Calculated properties

[CCSD(T) embedded in RPA+] zirconium dioxide, migration of the germanium interstitial, monoclinic, charge state 0 (remark: this method missed its lab check): barrier height for (1 0 0) in-plane migration = 2.76 eV
[r2SCAN with spin–orbit coupling] monoclinic FeCo (No. 12): anisotropy constant K = 0.082 MJ/m³, MAE = 0.0058 meV per magnetic atom, anisotropy field = 0.086 T, magnetic hardness parameter κ = 0.13, theoretical (BH)_max = 159 kJ/m³, total spin magnetisation (μ₀M_spin) = 2.40 T; vs lab value: Fe0.5Co0.5 (alloy): magnetic anisotropy constant = -0.0068 MJ/m³ (293 K, K1; composition in %); FeCo (phase not stated): saturation magnetisation = 2.45 T (293 K, Permendur, nominal 50% Co 50% Fe)
[DFT-HSE06] orthorhombic silver(I) tetrafluoroborate (No. 63), using the NaBF₄ cell parameters: calculated direct band gap = 5.420 eV
[DFT-r2SCAN] tetragonal NiPtSi₂ (No. 99): incompressibility = 186 GPa
[r2SCAN+U shifted to the HSE06 gap] ZrVSi2O7 (C2): long-wavelength index of refraction = 1.82, electronic contribution to the dielectric constant = 3.31, n(589 nm) = 1.86, Δn(λ → ∞) = 0.069, Δn at 589 nm = 0.095, Abbe number V_d = 23
[r2SCAN+U] Zn3CoFe8O16 (P-4m2), at 300 K: 100 × F_cubic/F_harmonic at classical thermal displacements = 17, four-phonon scattering as a percentage of all scattering of heat-carrying phonons = 5, percentage of κ_lat carried by phonon coherences = 3
[DFT-r2SCAN] tetragonal Ni₂VGa (No. 123): V quadrupolar coupling magnitude = 0.642 MHz, max. NQR freq. (V) = 0.138 MHz, gallium electric field gradient (V_zz) = -1.65 ×10²¹ V/m², electric field gradient asymmetry η at the gallium nucleus = 0.00, Ga quadrupolar coupling magnitude = 6.82 MHz, max. NQR freq. (Ga) = 3.41 MHz
[DFT-r2SCAN] monoclinic BaLa₂(Te₃O₈)(TeO₃)₂ (No. 15), temp. 300 K: 100 × F_cubic/F_harmonic at classical thermal displacements = 16, four-phonon scattering as a percentage of all scattering of heat-carrying phonons = 19, percentage of κ_lat carried by phonon coherences = 44